DFT results

Ra2CeAg5S6 in C2/m by DFT-HSE06 => calculated E_g^dir 2.37 eV